Calculated properties

Formula	Symmetry	Theory	Remark	Result
Co₂MnY₂	No. 64	r2SCAN meta-GGA	-	cell volume V (Z = 4) 380.4 Å³
AlMo₃N₅	No. 12	r2SCAN meta-GGA	-	volume of the conventional unit cell (72 atoms) 731.5 Å³; volume per atom 10.16 Å³
H₆IrLiMg	No. 215	r2SCAN meta-GGA	-	volume of the unit cell 293.0 Å³; number of formula units Z 4
Au₃CdPb	No. 156	DFT (PBEsol)	-	volume of the conventional unit cell 107.5 Å³; number of atoms in the cell 5
NV	No. 225	DFT-LDA	-	conventional cell volume 66.27 Å³; number of atoms in the cell 8
Cu₆MnPd₁₂	No. 148	r2SCAN meta-GGA	-	volume of the conventional unit cell (hexagonal axes, 57 atoms) 794.0 Å³; volume per atom 13.93 Å³
C₂NTaZr₂	No. 156	r2SCAN meta-GGA	-	volume of the conventional unit cell 72.72 Å³; number of atoms in the cell 6
In₄P	No. 164	PET-MAD-S 1.6 (machine-learned potential)	-	unit cell volume 127.5 Å³; number of atoms in the cell 5; volume per atom 25.49 Å³
Ba₂Be₃O₅	No. 150	r2SCAN+rVV10	-	unit cell volume (10 atoms) 135.8 Å³
tetragonal SrC2	I4/mmm	DFT (PBE)	-	unit cell volume 115.4 Å³; number of formula units Z 2
L12 NiPt3	Pm-3m	PET-OMat-S (machine-learned potential)	not the ground state	unit-cell volume (4 atoms) 58.08 Å³
Fe₅Hf	No. 216	HSE12s	-	unit cell volume 347.3 Å³; number of formula units Z 4
Ti2FeAs	P21/m	r2SCAN meta-GGA	-	unit cell volume 121.4 Å³; number of formula units Z 2
NiSi₂YZn	No. 119	MACE-MPA-0 (machine-learned potential)	-	unit cell volume (Z = 2) 160.5 Å³
YIr2B	P6222	DFT (PBE)	-	volume of the conventional unit cell 190.7 Å³; number of formula units Z 3
NbNi3Si2	C2/m	r2SCAN meta-GGA	-	unit cell volume 446.0 Å³; number of atoms in the cell 36; volume per atom 12.39 Å³